Calculated properties

Ru2Ge3 (R-3c) | HSE06 | length of lattice vector a 5.554 Å | c lattice constant 18.78 Å | density 8.343 g/cc | average nearest-neighbor distance 2.396 Å | d_min(Ge–first shell) 2.396 Å | longest center-to-vertex distance in the Ge coordination polyhedron 2.504 Å; vs lab value: Ru2Ge3 (orthorhombic, Pbcn): density 9.23 g/cm³